First-principles data

monoclinic Sc2Te3 [C2/c, no. 15], at 4 GPa | r2SCAN | frequency of the lowest Γ-point optical mode (negative values denote imaginary frequencies): 46.67 cm⁻¹
monoclinic Ba6RhAu2O [P21/c, no. 14] | r2SCAN | N(EF): 0.64 per eV per atom
orthorhombic WRh2Pt [Amm2, no. 38] | r2SCAN (remark: metallic, and in good metals electrons carry most of the heat) | ratio of bulk modulus to shear modulus: 2.47 | P-wave velocity VP: 5.31 km s⁻¹ | shear-wave speed cs: 2.72 km s⁻¹ | average sound speed v_avg: 3.05 km s⁻¹ | Debye temperature: 373 K | lower limit of lattice thermal conductivity: 1.0 W/(m·K)
tetragonal Ca2NiPd3Sb4 [P-4m2, no. 115] | r2SCAN | imaginary part of the interband dielectric function at 3 eV: 8.1 | imaginary part of the interband dielectric function at 5 eV: 8.1